Computed values

Task: estimate the PBEsol result for VMoSi<sub>2</sub> (space group Pmm2, orthorhombic) (lattice fixed to that of TiMoSi<sub>2</sub>).
Answer: electron-phonon coupling constant λ 0.493 and electrons' mean free path at 300 K 4.245 nm